{"formula": "Ti3Al2Si2O13", "sg": "No. 149", "case": "(11-20) surface plane", "xc": "r²SCAN", "surface ionization potential (IP) [eV]": 8.28}
{"formula": "Na2KSb", "case": "(110)-oriented slab, about 8 Å thick", "xc": "HISS+SOC", "ionization potential (IP) [eV]": 3.42}
{"formula": "MoCaO4", "sg": "No. 141", "case": "(101) surface plane, Ca-terminated, with 2 O beneath, from the bulk band edges", "xc": "r²SCAN", "surface ionization potential (IP) [eV]": 6.66}
{"formula": "Sn3Ba4O10", "sg": "No. 64", "case": "(100) surface plane, terminated by half a plane of O, with 2 O and Ba4Sn3O4 beneath, from the bulk band edges", "xc": "HSE", "surface ionization potential (IP) [eV]": 7.04}
{"formula": "Ba6TeSe2S3", "sg": "No. 12", "case": "(71-2) surface plane, terminated by Ba4TeSeS2 (out of Ba6TeSe2S3), with Ba6TeSe2S3 beneath, from the bulk band edges", "xc": "r²SCAN+rVV10", "surface ionization potential (IP) [eV]": 4.44}
{"formula": "Cd3S2Te", "sg": "No. 43", "case": "(010) surface plane, 12.8 Å film", "xc": "HISS+SOC", "surface ionization potential (IP) [eV]": 6.39}
{"formula": "MnRh2O4", "sg": "Fd-3m", "case": "(100) surface, ending in half a plane of Mn over 2 O, from the bulk band edges", "xc": "r²SCAN+U", "surface ionization potential (IP) [eV]": 4.54}
{"formula": "Nb2ZnSr3O9", "sg": "No. 164", "case": "(01-11) surface plane, Sr3O3-terminated, with ZnNb2O6 beneath, from the bulk band edges", "xc": "HSE", "surface ionization potential (IP) [eV]": 5.26}
{"formula": "ordered Mg0.2Hg0.8S", "sg": "No. 119", "case": "(001) surface plane, terminated by half a plane of Hg, with S, Hg, S, Hg, S and Hg beneath, from the bulk band edges", "xc": "r²SCAN+rVV10", "surface ionization potential (IP) [eV]": 5.66}
{"formula": "witherite (BaCO3)", "sg": "No. 62", "case": "(001) surface plane, Ba-terminated, with O beneath, from the bulk band edges", "xc": "HSE", "surface ionization potential (IP) [eV]": 5.49}
{"formula": "Tb3GaO6", "sg": "Cmc21", "case": "(110) surface, ending in O over Tb, from the bulk band edges", "xc": "r²SCAN", "remark": "4f levels left out", "surface ionization potential (IP) [eV]": 5.55}
{"formula": "Li2EuGeS4", "sg": "I-42m", "case": "(101) surface, ending in half a plane of Eu over S, from the bulk band edges", "xc": "r²SCAN", "surface ionization potential (IP) [eV]": 2.78}
{"formula": "stannite HgCu2SiTe4", "case": "(001) surface plane", "xc": "r²SCAN+rVV10", "surface ionization potential (IP) [eV]": 4.77}
{"formula": "InPS2Se2", "sg": "No. 5", "case": "(100) surface plane, 5.9 Å film", "xc": "HSE", "surface ionization potential (IP) [eV]": 6.18}
{"formula": "AlGa2P3", "sg": "No. 5", "case": "(100) surface plane, 17.3 Å film", "xc": "LDA", "surface ionization potential (IP) [eV]": 5.59}
{"formula": "HgS", "sg": "P42/mnm", "case": "(101) surface, 14.4 Å film", "xc": "r²SCAN", "surface ionization potential (IP) [eV]": 6.04, "experiment": "HgS (phase not stated): surface ionisation energy 5.9 eV (photoelectric threshold)"}